DFT results

CaMgPuO6 (P-31c, no. 163) | r²SCAN | cell volume V (18 atoms): 242.5 Å³ | volume per atom: 13.47 Å³
Ga3Al3N4P2 (Cm, no. 8) | PBEsol | unit cell volume: 322.9 Å³ | number of formula units Z: 2
CaRu2Ga5 (C2/m, no. 12) | PBEsol | volume of the conventional unit cell (Z = 2): 271.7 Å³
GaInN2 (I-42d, no. 122) | rev-vdW-DF2 | cell volume V (16 atoms): 220.9 Å³